Mn4Ru2Al3Ga3 in I4/mmm / r2SCAN+rVV10 (remark: doubtful: the cell and its end members may not have kept one structure) / alloy formation enthalpy from the P4/mmm parent compounds Mn2RuAl3 and Mn2RuGa3 4.804 meV/atom